Calculated properties

Calculations on CuPdSc2 [#123] with r²SCAN+SOC yield a cell volume of 69.69 Å³ and a number of formula units Z of 1. With SevenNet-0 (machine-learned potential), we obtain for NbHfB2 [#166] a cell volume (hexagonal axes) of 160.5 Å³ and a number of formula units Z of 3. With PET-OMat-S (machine-learned potential), we obtain for AuCuSn2 [Imm2] a cell volume (16 atoms) of 347.3 Å³. Calculations on YLiSe2 [#123] with r2SCAN yield a cell volume (Z = 1) of 92.14 Å³ and a volume per atom of 23.03 Å³. With r²SCAN+D4, we obtain for Nb2PtTe7 [C2/m] a cell volume of 1115 Å³, a number of atoms in the cell of 40 and a volume per atom of 27.88 Å³. With SevenNet-0 (machine-learned potential), we obtain for Ta3WSi2Ge2 [#6] (remark: doubtful: it relaxed to a cell whose proportions differ from the given one's by over 8%) a cell volume of 132.5 Å³ and a number of formula units Z of 1. With LDA, we obtain for ordered Hg0.5Mg0.5Se0.75Te0.25 [#115] a cell volume (8 atoms) of 222.4 Å³. Calculations on ordered LaFeSi0.5Ge1.5 [#8] with PET-OMat-S (machine-learned potential) yield a cell volume (32 atoms) of 614.4 Å³. Calculations on Ga2Pd8Sb [#12] with r2SCAN yield a cell volume of 341.2 Å³, a number of atoms in the cell of 22 and a volume per atom of 15.51 Å³. Calculations on CrCsF4 [#63] with r²SCAN+U yield a cell volume of 456.7 Å³ and a number of atoms in the cell of 24. With PET-OMat-S (machine-learned potential), we obtain for WHfSiGe [#11] (remark: doubtful: it relaxed to a cell whose proportions differ from the given one's by over 8%) a cell volume of 131.5 Å³ and a number of formula units Z of 2. With LDA, we obtain for Ca3AlO [Pm-3m] a cell volume of 105.0 Å³ and a number of formula units Z of 1. With r2SCAN, we obtain for ScTbGe [#139] a cell volume (Z = 4) of 279.7 Å³. With r2SCAN, we obtain for Mn3Ru5 [#139] (remark: not the ground state; doubtful) a cell volume of 218.7 Å³ and a number of atoms in the cell of 16. With r2SCAN, we obtain for Ga2Sr3O6 [#4] a cell volume of 383.9 Å³, a number of atoms in the cell of 22 and a volume per atom of 17.45 Å³. With r2SCAN, we obtain for InHBr2 [#140] a cell volume of 438.8 Å³ and a number of formula units Z of 4. With MACE-MPA-0 (machine-learned potential), we obtain for PbSnSr2O6 [#123] a cell volume of 148.5 Å³, a number of formula units Z of 1 and a volume per atom of 14.85 Å³. With r2SCAN, we obtain for Al3PtPd3Si [#146] a cell volume (hexagonal axes, 24 atoms) of 342.2 Å³ and a volume per atom of 14.26 Å³. With PBE, we obtain for Zn3CdMg2O6 [#6] a cell volume (Z = 1) of 127.2 Å³. Calculations on SrAs [#189] with PBE yield a cell volume (12 atoms) of 375.4 Å³. With r²SCANh, we obtain for Ge23RuN32 [#215] a cell volume (56 atoms) of 552.2 Å³ and a volume per atom of 9.860 Å³. Calculations on GaZr2N [#194] with r²SCAN+rVV10 yield a cell volume (8 atoms) of 127.9 Å³. Calculations on Ga4PtKGe2 [#166] with r²SCAN+rVV10 yield a cell volume (hexagonal axes) of 520.1 Å³ and a number of atoms in the cell of 24. Calculations on Mn6IrGe4 [R-3m] with PBE yield a cell volume (hexagonal axes, Z = 3) of 451.4 Å³. Calculations on MgS [#186] with PBEsol yield a cell volume (Z = 6) of 270.5 Å³. With r2SCAN, we obtain for Ti2Tl2O7 [#227] a cell volume of 1041 Å³ and a number of formula units Z of 8. Calculations on BiHgSr [#186] with PET-MAD-S 1.6 (machine-learned potential) (remark: doubtful: it relaxed to a cell whose proportions differ from the given one's by over 8%) yield a cell volume (Z = 2) of 195.7 Å³. With HSEsol+SOC, we obtain for ordered CuAl0.5Ga0.5SeTe [#5] a cell volume (16 atoms) of 383.7 Å³. With r2SCAN, we obtain for BaCu2InS4 [I-42m] a cell volume of 357.4 Å³, a number of formula units Z of 2 and a volume per atom of 22.34 Å³. With LDA, we obtain for ordered PbZnS0.5Te1.5 [#6] a cell volume of 225.2 Å³, a number of atoms in the cell of 8 and a volume per atom of 28.15 Å³. With r2SCAN, we obtain for ZrHfSc2P4 [#10] a cell volume of 147.2 Å³ and a number of formula units Z of 1. Calculations on Ga2InNAs2 [#44] with rMS-RPBEl yield a cell volume of 246.5 Å³ and a number of atoms in the cell of 12.